Calculated properties

* Ba2MgZrS5 (space group Cmc21): r2SCAN+rVV10 m_e*[100] 0.29 m_e, electron effective mass along the c axis 1.1 m_e, electron m* (∥ b) 5.8 m_e
* CuFeRhO4 (space group C2221): r2SCAN+U effective DOS N_v (T = 300 K) 2.3e+20 per cm³, separation of the two highest valence bands in the VBM spin channel 0.00 eV, separation of the valence-band edges of the two spin channels 0.00 eV
* Rb4IrO6 (space group R-3c): r2SCAN meta-GGA E_f -1.25 eV/atom
* CaMg2Rh (space group Cmcm): r2SCAN meta-GGA unscreened intraband plasma energy 4.30 eV, minimum unscreened plasma energy over polarizations 3.91 eV, lowest plasmon energy 8.75 eV, −ε_1/ε_2 at 633 nm 0.67, solar absorptance of an opaque sample 33 %, visible transmittance T_vis at a film thickness of 10 nm 34 %
* Sc3CoC4 (space group Immm): r2SCAN+rVV10 maximum local magnetic moment 0.52 μ_B
* Ce4N2Te3 (space group C2/m): r2SCAN+rVV10 magnitude of m_s(Ce) with SOC 0.85 μ_B
* W(BO3)2 (space group C2/m): r2SCAN+rVV10 formation energy relative to the convex hull 126 meV/atom, atomization energy per atom 6.58 eV/atom, mass density 4.72 g/cm^3, heat of formation with spin-orbit effects included -2.338 eV/atom
* film of WC (10-10) (P-6m2) on InGaP2 (001) (P-4m2) [zincblende (100)]: r2SCAN+rVV10 shortest interatomic distance across the interface 1.82 angstrom, interface dipole barrier 0.91 eV
* Y2Ga3Al (space group Cm): r2SCAN meta-GGA C44 73.3 GPa, C55 40.8 GPa, C66 66.4 GPa, C15 -7.7 GPa, C25 9.3 GPa, C35 -5.6 GPa
* YAgS2 (space group P2/m): GGA-PBEsol ε(0) 14.7
* r-BN (space group R3m), electrons: HSE06 with spin–orbit coupling Seebeck coefficient at 900 K and a carrier concentration of 1e+18 cm⁻³ -703 μV/K, Seebeck coefficient at 900 K and a carrier concentration of 1e+19 cm⁻³ -505 μV/K, Seebeck coefficient at 900 K and a carrier concentration of 1e+20 cm⁻³ -309 μV/K, Seebeck coefficient at 900 K and a carrier concentration of 1e+21 cm⁻³ -137 μV/K
* Na2TlReCl8 (space group P2/m): r2SCAN+rVV10 formation energy relative to the convex hull 78 meV/atom, atomization energy per atom 3.24 eV/atom, mass density 3.88 g/cm^3, heat of formation with spin-orbit effects included -1.301 eV/atom